formula & space group & theory & lattice thermal conductivity along a at 300 K by the Boltzmann equation in HSE06 [W/(m K)] & lattice thermal conductivity along b at 300 K by the Boltzmann equation in HSE06 [W/(m K)] & lattice thermal conductivity along c at 300 K by the Boltzmann equation in HSE06 [W/(m K)] & free path beyond which half of the heat is carried at 300 K by the Boltzmann equation in HSE06 [nm] & mean lattice thermal conductivity with one isotope of each element at 300 K by the Boltzmann equation in HSE06 [W/(m K)] & share of the heat-carrying phonons' scattering that is by four-phonon collisions at 300 K by the Boltzmann equation in HSE06 [%] \\
\hline
ZnNdAsO & P4/nmm & HSE06 hybrid DFT & 7.89 & 7.89 & 2.86 & 19.1 & 6.30 & 8.0 \\
MoYN3 & C2/c & HSE06 hybrid DFT & 6.28 & 5.06 & 9.60 & 36.4 & 7.06 & 4.0 \\